First-principles data

With rVV10, we obtain for PtTa₂Te₆ (C2/m) a volume of the unit cell of 512.7 Å³, a number of atoms in the cell of 18 and a volume per atom of 28.48 Å³. With r2SCAN, we obtain for Ti₂ZnZr₃ (P4/mmm) a volume of the unit cell of 118.9 Å³ and a number of formula units Z of 1. Calculations on zincblende aluminium phosphide with PBE yield a volume of the unit cell of 166.9 Å³, a number of atoms in the cell of 8 and a volume per atom of 20.86 Å³. With r²SCAN+rVV10, we obtain for europium(III) arsenate (I4₁/a) a volume of the unit cell (Z = 4) of 289.7 Å³ and a volume per atom of 12.07 Å³. Calculations on Cu₃Sc (Fm3̄m) with HISS yield a volume of the unit cell of 231.6 Å³ and a number of atoms in the cell of 16. Calculations on Bi₃Ca₂Mg₄Sb (Cm) with LDA yield a volume of the unit cell of 566.4 Å³ and a number of formula units Z of 2. With r2SCAN, we obtain for Ag₃InSe₂ (R32) a volume of the unit cell (hexagonal axes) of 400.8 Å³ and a number of atoms in the cell of 18. With LDA, we obtain for cerussite (PbCO3) (Pnma) a volume of the unit cell of 254.0 Å³, a number of atoms in the cell of 20 and a volume per atom of 12.70 Å³. Calculations on Ag₃Hg₂In₃Se₄Te₄ (P2) with PBEsol yield a volume of the unit cell of 487.0 Å³, a number of formula units Z of 1 and a volume per atom of 30.44 Å³. With PBEsol, we obtain for Ag₃Al₅IrRu (Cm) a volume of the unit cell of 328.4 Å³ and a number of formula units Z of 2. Calculations on AlCu₂Ti (Fm3̄m) with PBEsol yield a volume of the unit cell of 211.7 Å³ and a number of atoms in the cell of 16. With r2SCAN, we obtain for Au₂Ge₂ScY (P3m1) a volume of the unit cell of 118.6 Å³ and a number of formula units Z of 1. Calculations on barium perchlorate (Fddd) with r²SCAN+rVV10 yield a volume of the unit cell of 1192 Å³ and a number of atoms in the cell of 88. With LDA, we obtain for CuTlGeS4 (I-4) a volume of the unit cell of 300.7 Å³ and a number of atoms in the cell of 14. Calculations on Ge₁₇Na₂Rb (Fd3̄m) with r2SCAN yield a volume of the unit cell (Z = 8) of 3750 Å³. Calculations on NbReS₄ (P6̄m2) with PBE+D3(BJ) yield a volume of the unit cell of 106.4 Å³ and a number of atoms in the cell of 6.